Calculated properties

r2SCAN+rVV10 with HSE06 band edges gives a Re-on-Mo substitution in MoTe₂ (molybdenum telluride) (space group P6̄m2) (2h site at (1/3, 2/3, 0.32), under growth conditions most favorable to the defect) a formation energy (charge +1, Fermi level at VBM) of 0.24 eV, a formation energy (charge 0, Fermi level at VBM) of 1.08 eV and a formation energy (charge -1, Fermi level at VBM) of 2.31 eV.

PET-MAD-S 1.6+D3(BJ) (machine-learned potential) predicts that intermetallic RuIn₃ (space group P4₂/mnm) ((110) in-plane biaxial strain of -1.5%) has a mean atomic volume of 22 Å³ per atom.

PET-OMat-S (machine-learned potential) gives intermetallic CuAu₂AgIn (space group P3m1) a minimum optical phonon frequency ω_min at the Γ point (imaginary modes negative) of 42.80 cm^-1.

r²SCAN gives Tm2Sn2O7 (space group Fd-3m) a number of electrons in occupied 5d states per Tm atom of 1.1, a band center ε_5d − E_VBM of occupied Tm states of -2.60 eV, a number of electrons in occupied 5s states per Sn atom of 0.6, a band center ε_5s − E_VBM of occupied Sn states of -6.26 eV, a number of electrons in occupied 5p states per Sn atom of 0.9 and a band center ε_5p − E_VBM of occupied Sn states of -3.73 eV.

HSE06 + spin-orbit coupling gives electrons in SrCuScSe₃ (strontium copper scandium selenide) (space group P2₁/m) a max. power factor/τ (T = 300 K) of 6.9 ×10¹⁰ W/(m K² s), a max. power factor/τ (T = 600 K) of 13 ×10¹⁰ W/(m K² s) and a max. power factor/τ (T = 900 K) of 19 ×10¹⁰ W/(m K² s).

r²SCAN gives pyrargyrite Ag₃SbS₃ (space group R3c) (remark: signs depend on the cell's orientation) a NLO coefficient d33 of -50.8 pm/V, a NLO coefficient d22 of -6.12 pm/V and a NLO coefficient d31 of 5.50 pm/V.

r²SCAN predicts that Co₀.₆Al₀.₁₉Si₀.₀₇B₀.₁₄ glass (remark: a learned potential made the glass; this method failed its lab check) has a κL(300 K) of 0.84 W/(m·K).

HSE06 + spin-orbit coupling predicts that In0.0625Al0.4375Ga0.5N/Al0.5625Ga0.4375N on GaN(0001) has a ΔEc (Al₀.₅₆₂₅Ga₀.₄₃₇₅N relative to In₀.₀₆₂₅Al₀.₄₃₇₅Ga₀.₅N) of 0.354 eV, a calculated band gap of In₀.₀₆₂₅Al₀.₄₃₇₅Ga₀.₅N of 3.827 eV and a calculated band gap of Al₀.₅₆₂₅Ga₀.₄₃₇₅N of 4.217 eV.

HSE gives BaSb₂O₆ (space group P3̄1m) a calculated energy band gap of 4.9 eV.

r²SCAN gives intermetallic Sc₄RuPd₂Sn (space group R3̄m) a total DOS at the Fermi energy calculated with SOC of 0.28 per eV per atom.

r²SCAN predicts that YSi₃ (yttrium silicide) (space group I4/mmm) has a ΔSC of 0.55 meV, a relative spread of the superconducting gap of 24 %, a London penetration depth λL of 60 nm, a superconducting coherence length of 140 nm, a Sommerfeld constant γ including the electron-phonon factor (1 + λ) of 5.3 mJ/(K² mol of formula units) and a total density of states at EF (spin up + spin down) of 0.35 per eV per atom.

SCAN0 gives Sr₂AlBiO₆ (strontium aluminum bismuth oxide) (space group I4/m) a calculated energy band gap of 3.6 eV.